Computed values

At the rSCAN level, Ba$_2$Sb in Fm$\bar{3}$m shows a cell volume V (12 atoms) of 567.0 Å³.